DFT results

* HfNb [P2₁/m]: DFT-r2SCAN 5d orbital population per Hf atom (occupied states) 3.0, occupied Hf 5d band centre relative to EF -1.59 eV, 4d orbital population per Nb atom (occupied states) 4.3, occupied Nb 4d band centre relative to EF -1.52 eV
* C5H3Cl2NS5 [P-1]: r2SCAN+rVV10 2p orbital population per C atom (occupied states) 2.6, band center ε_2p − E_VBM of occupied C states -5.41 eV, 1s orbital population per H atom (occupied states) 0.6, band center ε_1s − E_VBM of occupied H states -5.72 eV, 2p orbital population per N atom (occupied states) 2.7, band center ε_2p − E_VBM of occupied N states -5.79 eV
* Sr4Ru6O18F [I23]: DFT-r2SCAN 4d orbital population per Ru atom (occupied states) 5.7, occupied Ru 4d band centre relative to EF -4.84 eV, 2p orbital population per O atom (occupied states) 4.9, occupied O 2p band centre relative to EF -3.98 eV, 2p orbital population per F atom (occupied states) 5.8, occupied F 2p band centre relative to EF -4.23 eV
* (NH₄)₂FeF₅·H₂O [Pbcn]: r2SCAN+U+rVV10 2p orbital population per N atom (occupied states) 4.2, band center ε_2p − E_VBM of occupied N states -6.07 eV, 1s orbital population per H atom (occupied states) 0.4, band center ε_1s − E_VBM of occupied H states -6.25 eV, 3d orbital population per Fe atom (occupied states) 5.5, band center ε_3d − E_VBM of occupied Fe states -4.99 eV
* LiS₆Te₂Tl₃ [C2/m]: DFT-r2SCAN 3p orbital population per S atom (occupied states) 4.6, band center ε_3p − E_VBM of occupied S states -2.67 eV
* CuMoO₆Te [P-42₁m]: r2SCAN+U+rVV10 3d orbital population per Cu atom (occupied states) 9.1, band center ε_3d − E_VBM of occupied Cu states -3.44 eV, 4d orbital population per Mo atom (occupied states) 3.4, band center ε_4d − E_VBM of occupied Mo states -4.15 eV, 5s orbital population per Te atom (occupied states) 1.4, band center ε_5s − E_VBM of occupied Te states -7.80 eV
* Al₄Cu₃PtY₂ [P-4m2]: DFT-r2SCAN 4d orbital population per Y atom (occupied states) 2.1, occupied Y 4d band centre relative to EF -2.21 eV, 5d orbital population per Pt atom (occupied states) 9.1, occupied Pt 5d band centre relative to EF -3.93 eV, 3d orbital population per Cu atom (occupied states) 9.7, occupied Cu 3d band centre relative to EF -3.57 eV
* AgBa₂GaRh [P4/nmm]: DFT-r2SCAN 4s orbital population per Ga atom (occupied states) 1.4, occupied Ga 4s band centre relative to EF -6.31 eV, 4p orbital population per Ga atom (occupied states) 2.4, occupied Ga 4p band centre relative to EF -2.24 eV
* Ca₃Pd₂Sn₃ [C2/m]: DFT-r2SCAN 4d orbital population per Pd atom (occupied states) 9.5, occupied Pd 4d band centre relative to EF -3.33 eV, 5s orbital population per Sn atom (occupied states) 1.6, occupied Sn 5s band centre relative to EF -7.26 eV, 5p orbital population per Sn atom (occupied states) 3.3, occupied Sn 5p band centre relative to EF -2.26 eV
* C₉H₁₆N₂O₇S [P2₁]: r2SCAN+rVV10 2p orbital population per C atom (occupied states) 2.6, band center ε_2p − E_VBM of occupied C states -4.87 eV, 1s orbital population per H atom (occupied states) 0.6, band center ε_1s − E_VBM of occupied H states -5.39 eV, 2p orbital population per O atom (occupied states) 4.7, band center ε_2p − E_VBM of occupied O states -3.36 eV
* RuTe₆V₂ [C2/c]: r2SCAN+rVV10 5p orbital population per Te atom (occupied states) 4.2, occupied Te 5p band centre relative to EF -3.11 eV
* B₆Lu₂Ni₃ [Cmmm]: DFT-r2SCAN 2p orbital population per B atom (occupied states) 2.6, occupied B 2p band centre relative to EF -4.51 eV
* As₄HfMgSc₂ [P2/m]: DFT-r2SCAN 3d orbital population per Sc atom (occupied states) 1.8, 5d orbital population per Hf atom (occupied states) 2.8, 4s orbital population per As atom (occupied states) 1.6, occupied As 4s band centre relative to EF -10.79 eV, 4p orbital population per As atom (occupied states) 4.2, occupied As 4p band centre relative to EF -2.70 eV
* K3Mo2O6F3 [P63/mmc]: DFT-r2SCAN 3p orbital population per K atom (occupied states) 6.0, band center ε_3p − E_VBM of occupied K states -10.83 eV, 4d orbital population per Mo atom (occupied states) 3.4, band center ε_4d − E_VBM of occupied Mo states -3.44 eV, 2p orbital population per O atom (occupied states) 4.7, band center ε_2p − E_VBM of occupied O states -1.51 eV
* La₃Pt₈Sn [R3m]: DFT-r2SCAN 5d orbital population per La atom (occupied states) 2.2, occupied La 5d band centre relative to EF -3.42 eV, 4f orbital population per La atom (occupied states) 0.2, occupied La 4f band centre relative to EF -2.47 eV, 5d orbital population per Pt atom (occupied states) 8.9, occupied Pt 5d band centre relative to EF -3.43 eV
* Cl₆In₂LiY [P2₁/c]: r2SCAN+rVV10 4d orbital population per Y atom (occupied states) 1.6, 5s orbital population per In atom (occupied states) 2.0, band center ε_5s − E_VBM of occupied In states -1.74 eV, 5p orbital population per In atom (occupied states) 0.7, 3p orbital population per Cl atom (occupied states) 5.5, band center ε_3p − E_VBM of occupied Cl states -2.55 eV
* Ba2Pd6InAl [C2/m]: DFT-r2SCAN 5p orbital population per In atom (occupied states) 2.2, occupied In 5p band centre relative to EF -2.40 eV, 3p orbital population per Al atom (occupied states) 2.1, occupied Al 3p band centre relative to EF -2.67 eV
* Br₇K₃Sn₂ [I4/mmm]: r2SCAN+rVV10 3p orbital population per K atom (occupied states) 6.0, band center ε_3p − E_VBM of occupied K states -15.06 eV, 5s orbital population per Sn atom (occupied states) 1.9, band center ε_5s − E_VBM of occupied Sn states -6.20 eV, 5p orbital population per Sn atom (occupied states) 1.6, 4p orbital population per Br atom (occupied states) 5.5
* Li₄Pu₃S₈Y [R-3m]: DFT-r2SCAN 4d orbital population per Y atom (occupied states) 1.7, 6d orbital population per Pu atom (occupied states) 2.1, 5f orbital population per Pu atom (occupied states) 5.3, band center ε_5f − E_VBM of occupied Pu states -0.72 eV, 3p orbital population per S atom (occupied states) 4.7, band center ε_3p − E_VBM of occupied S states -3.06 eV
* EuGe [Cmcm]: DFT-r2SCAN 4p orbital population per Ge atom (occupied states) 2.8, occupied Ge 4p band centre relative to EF -2.27 eV
* Sc2HfFe9 [R-3m]: DFT-r2SCAN 3d orbital population per Sc atom (occupied states) 2.0, occupied Sc 3d band centre relative to EF -1.56 eV, 5d orbital population per Hf atom (occupied states) 3.1, occupied Hf 5d band centre relative to EF -2.34 eV, 3d orbital population per Fe atom (occupied states) 6.8, occupied Fe 3d band centre relative to EF -2.27 eV
* InLaMg [P-62m]: DFT-r2SCAN 5d orbital population per La atom (occupied states) 2.2, occupied La 5d band centre relative to EF -1.66 eV, 4f orbital population per La atom (occupied states) 0.1, occupied La 4f band centre relative to EF -1.03 eV, 5s orbital population per In atom (occupied states) 1.3, occupied In 5s band centre relative to EF -5.59 eV
* As₄Hf₂Ni₃PdTi [Pm]: DFT-r2SCAN 4d orbital population per Pd atom (occupied states) 9.1, occupied Pd 4d band centre relative to EF -4.16 eV, 4s orbital population per As atom (occupied states) 1.6, occupied As 4s band centre relative to EF -12.27 eV, 4p orbital population per As atom (occupied states) 3.8, occupied As 4p band centre relative to EF -4.48 eV
* Li₂Rb₂Se₄Zr [C2/m]: r2SCAN+rVV10 4p orbital population per Rb atom (occupied states) 6.0, band center ε_4p − E_VBM of occupied Rb states -10.74 eV, 4d orbital population per Zr atom (occupied states) 2.6, 4p orbital population per Se atom (occupied states) 5.0, band center ε_4p − E_VBM of occupied Se states -1.75 eV